Calculated properties

[r²SCAN] CaPd₂Si₂ (P4/nmm): cell volume V (Z = 2) = 174.4 Å³
[HSE] SrPt2As2 (P21/c): unit cell volume (Z = 2) = 218.8 Å³
[r2SCAN+rVV10] SnSb₄Te₇ (P3̄m1): volume of the conventional unit cell = 391.2 Å³, number of atoms in the cell = 12
[GGA-PBEsol] Zn₂Al₃GaSe₈ (R3̄m): volume of the unit cell (hexagonal axes, 42 atoms) = 888.3 Å³
[r²SCAN] Li₂ZnF₄ (P4₁22): unit cell volume = 286.7 Å³, number of atoms in the cell = 28
[r²SCAN] Fe₄H (I4̄2m): unit-cell volume = 97.70 Å³, number of atoms in the cell = 10, volume per atom = 9.770 Å³
[SevenNet-l3i5+D3(BJ) (machine-learned potential)] Sn₃S₄Se₂ (C2/m): unit cell volume = 428.8 Å³, number of atoms in the cell = 18, volume per atom = 23.82 Å³
[r²SCAN] Rb₃SiF₇ (P4/mbm): cell volume = 361.7 Å³, number of atoms in the cell = 22
[r²SCAN] ErRhSn (P6̄2m): cell volume V = 183.6 Å³, number of formula units Z = 3
[PET-OMat-S (machine-learned potential)] CrIr₆Pd (P4/mmm): unit cell volume = 113.8 Å³, number of atoms in the cell = 8, volume per atom = 14.22 Å³
[r²SCAN] RbDy₂CuS₄ (Cmcm): unit-cell volume (32 atoms) = 745.3 Å³
[BEEF-vdW] TaIr (Pnma): unit-cell volume (8 atoms) = 132.0 Å³